DFT results

We ran SevenNet-0 (machine-learned potential) on Al1 Cr1 Hf1 Ru1 (No. 216) and found that its volume is 15 Å3/atom.
When Mo1 O6 Ra2 Ta1 (No. 225) is calculated with r²SCAN+U, the volume is 14 Å3/atom.
When Ac1 O4 Ta1 (No. 36) is calculated with HSE06 hybrid DFT, the volume is 14 Å3/atom.
We ran r2SCAN meta-GGA on ordered BaGa₀.₅Al₃.₅ (No. 115) and found that its volume is 23 Å3/atom.
We ran r2SCAN meta-GGA on Au9 Bi2 Sr1 (No. 166) and found that its volume is 21 Å3/atom.
When Co4 Ni3 Pd1 (No. 187) is calculated with PET-OMat-S (machine-learned potential), the volume is 11 Å3/atom.
When ordered CdSe₀.₅S₀.₅ (No. 115) is calculated with r2SCAN meta-GGA, the volume is 27 Å3/atom.
We ran r²SCAN+rVV10 on a random alloy of Cd0.625Pd0.375Se (P63mc) (remark: The cell didn't keep the structure that is given, since its atoms moved up to 1.2 Å from their sites, the atoms of one kind of site moved 0.47 Å together and it was strained by 12%, so its values are those of a distorted form) and found that its volume is 24 Å3/atom.